Calculated properties

## GeSb [P63/mmc]
GGA-PBE results
unit cell volume: 99.16 Å³
number of formula units Z: 2